Computed values

When La2Pd3PtGe4 (P-4m2) is calculated with r2SCAN, the imaginary part of the interband dielectric function at 0.5 eV is 66, the imaginary part of the interband dielectric function at 0.75 eV is 47, the imaginary part of the interband dielectric function at 1 eV is 28, the imaginary part of the interband dielectric function at 1.25 eV is 21, the imaginary part of the interband dielectric function at 1.5 eV is 18 and the imaginary part of the interband dielectric function at 2 eV is 12.
We ran r2SCAN on monoclinic Ba3Ag2Al4 (C2/m, #12) and found that its ΔH_f is -0.24 eV/atom.
We ran HSE06 on KCoTc2O8 (P-3) and found that its calculated band gap in one spin channel is 3.86 eV.
When a film of yttrium monosilicide on AlGaN2 (10-10) is calculated with r2SCAN with HSE06 band edges (remark: this method failed its lab check), the Φ_Bn is 1.62 eV and the Φ_Bp is 2.57 eV.
When monoclinic CH2ClF (P2_1, #4) (at 1 GPa) is calculated with r2SCAN+D3(BJ), the frequency of the lowest Γ-point optical mode (negative values denote imaginary frequencies) is 73.20 cm⁻¹.
When orthorhombic La2ScHfPt2 (Ibam, #72) is calculated with r2SCAN, the La 5d PDOS at E_F (states/eV/La atom) is 1.13, the La 4f PDOS at E_F (states/eV/La atom) is 0.10, the Sc 3d PDOS at E_F (states/eV/Sc atom) is 0.85, the Hf 5d PDOS at E_F (states/eV/Hf atom) is 0.89 and the Pt 5d PDOS at E_F (states/eV/Pt atom) is 0.14.
We ran M08-HX on monoclinic Pt3SnSeS7 (Cm, #8) and found that its calculated maximum bandgap in the neighbourhood of the Fermi energy is 3.145 eV and its calculated energy gap between occupied and unoccupied states is 3.145 eV.
We ran r2SCAN+U on orthorhombic K2Zn4Mn2Si4O15 (Imm2, #44) and found that its RMS atomic displacement (Mn, a axis, 298 K) is 0.080 angstrom, its b-axis RMS displacement of Mn at 298 K is 0.092 angstrom, its Mn c-axis RMS displacement at 298 K is 0.096 angstrom, its RMS atomic displacement (Si, a axis, 298 K) is 0.076 angstrom, its b-axis RMS displacement of Si at 298 K is 0.083 angstrom and its Si c-axis RMS displacement at 298 K is 0.079 angstrom.
When the (010) surface of FePd2Ni6 (C2/m) (5.3 Å film) is calculated with HSE06, the total magnetic moment per atom is 1.06 Bohr magnetons per atom.
When rhombohedral Lu2S3 (R-3m, #166) (+2% biaxial strain in the (0001) plane, other dimensions held) is calculated with HSE06+D3, the average nearest-neighbor distance is 2.645 angstrom, the shortest Lu–neighbor distance in the first coordination shell is 2.584 angstrom and the longest Lu–X distance (X = first-shell neighbor) is 2.892 angstrom.
We ran r2SCAN+rVV10 on monoclinic BiIn3Br6 (P2_1/c, #14) and found that its average Bader volume of Bi is 22.0 Å³, its average Bader volume of In is 30.4 Å³ and its average Bader volume of Br is 38.0 Å³.
When monoclinic Zr6C2ON3 (C2/m, #12) is calculated with r2SCAN, the elastic constant C11 is 424 GPa, the elastic constant C12 is 128 GPa, the elastic constant C13 is 141 GPa, the elastic constant C22 is 436 GPa, the elastic constant C23 is 147 GPa and the elastic constant C33 is 427 GPa.
When orthorhombic Tl2Pd3Se4(001) surface (Fmmm, #69) (12.0 Å film) is calculated with r2SCAN, the average nearest-neighbor distance is 2.668 angstrom, the height difference between the highest and lowest nuclei in the film is 9.528 angstrom and the shortest nearest-neighbor distance is 2.465 angstrom.
We ran r2SCAN shifted to the HSE06 gap on trigonal La3Ga5SiO14 (P3, #143) and found that its ordinary index n_o at 589 nm (E ⊥ c) is 1.89 and its n (E ∥ c, λ = 589 nm) is 1.90. In experiments on La3Ga5SiO14 (langasite, P321), the refractive index is 1.909 (single crystal, at 589 nm, in the basal plane, 298 K) and the refractive index is 1.921 (single crystal, at 589 nm, along c, 298 K).
When orthorhombic Y6Rh2Ga (Immm, #71) is calculated with r2SCAN, the Y 4d electron count per atom (filled states) is 2.0, the occupied Y 4d band center relative to the Fermi level is -1.67 eV, the Rh 4d electron count per atom (filled states) is 8.4, the occupied Rh 4d band center relative to the Fermi level is -2.70 eV, the Ga 4s electron count per atom (filled states) is 1.2 and the occupied Ga 4s band center relative to the Fermi level is -6.18 eV.
We ran HSE06+SOC on tetragonal AgSnSeF (P4/nmm, #129) and found that its intrinsic thermopower at 900 K is -152 uV/K.
We ran r2SCAN on tetragonal Sc3VO (P4/mmm, #123) and found that its Fermi-level density of states is 0.50 per eV per atom.
We ran HISS on CuBiS2 (Pnma) (at 1.5 GPa) and found that its calculated electronic band gap is 1.57 eV. Experimentally, CuBiS2 (Pnma) at ambient pressure has a band gap of 1.65 eV.
We ran r2SCAN on LaFeGeSi (P21/m) and found that its cell volume per atom is 19.1 A^3/atom.
We ran BLYP on orthorhombic La2NTe (Cccm, #66) and found that its mean density of states in a window of roughly ±0.4 eV centred on E_F is 0.550 states/eV per atom.
When orthorhombic TaNbNi2B2 (Amm2, #38) is calculated with r2SCAN, the resistivity × MFP, worst axis is 37.0 ×10⁻¹⁶ Ω m².
We ran r2SCAN on Zr4Ag3Au (P4mm) and found that its volume-normalized absorption cross section of a small nanosphere in water (400–700 nm) is 12 μm²/μm³ and its volume-normalized absorption cross section of a small nanosphere in water (700–1350 nm) is 4.2 μm²/μm³.
We ran r2SCAN on hexagonal CaIr6Ge3Si (P-6m2, #187) and found that its imaginary part of the interband dielectric function at 3 eV is 15 and its imaginary part of the interband dielectric function at 5 eV is 10.
When tetragonal Ca3Mg (P4/mmm, #123) is calculated with r2SCAN, the d_NN(Ca–Mg) is 3.43 angstrom and the Ca–Ca nearest-neighbor distance is 3.94 angstrom.
We ran r2SCAN+rVV10 with HSE06 band edges on a vacant arsenic site (VAs) in trigonal BaSr2As2 (P-3m1, #164) (in the growth that favours it most) (remark: further charges may be stable) and found that its ΔE_f(q = +2) with the Fermi energy at the VBM is -0.93 eV and its ΔE_f(q = +1) with the Fermi energy at the VBM is 0.05 eV.
When monoclinic ThWO4(TeO3) (P2_1/c, #14) is calculated with r2SCAN, the electron effective mass is 2.30 m₀.
When monoclinic BaIrTe3 (P2_1/c, #14) is calculated with r2SCAN, the ΔH_f is -0.90 eV/atom.
When monoclinic K2Zn3SnP4 (Cm, #8) is calculated with HSE06, the calculated electronic band gap is 0.88 eV.
When tetragonal Sr2MgIn3Ga4 (P-4m2, #115) is calculated with r2SCAN, the bare conduction-electron plasma energy E_p is 4.23 eV, the minimum Drude plasma frequency over polarization directions is 2.38 eV, the energy of the lowest plasmon mode is 11.85 eV, the solar absorptance α_s (opaque) is 40 %, the T_lum (film thickness 10 nm) is 17 % and the width of the photon-energy range with hyperbolic dispersion is 0.00 eV.
We ran r2SCAN on tetragonal ZrVGe(001) surface (I4/mmm, #139) (terminated by Zr over Ge) and found that its specific surface energy is 1.84 J m-2.
When tetragonal BaMn2C2 (I4/mmm, #139) is calculated with r2SCAN, the unscreened plasma frequency is 2.56 eV, the Fermi velocity v_F (rms) is 4.26 ×10⁵ m/s, the ρλ is 33.6 ×10⁻¹⁶ Ω m², the smallest intraband plasma frequency is 2.21 eV, the largest principal plasma frequency is 2.72 eV and the resistivity × MFP along the best axis is 28.9 ×10⁻¹⁶ Ω m².
We ran r2SCAN on Cu9Au2Zn (P4/mmm) and found that its bare conduction-electron plasma energy E_p is 8.08 eV, its minimum Drude plasma frequency over polarization directions is 8.03 eV, its −ε′/ε″ (633 nm) is 1.8, its solar absorptance α_s (opaque) is 19 %, its T_lum (film thickness 10 nm) is 43 % and its width of the photon-energy range with hyperbolic dispersion is 0.00 eV.